Computed values

The Al 2p core level of Co2FeAl (Fm-3m) (reference: aluminium, in space group 225) was studied in r2SCAN, where its BE relative to E$_F$ equals 71.54 eV, its core-level binding energy shift equals -1.16 eV, its initial-state shift equals -1.58 eV and its core-hole screening contribution to the binding energy shift equals 0.42 eV.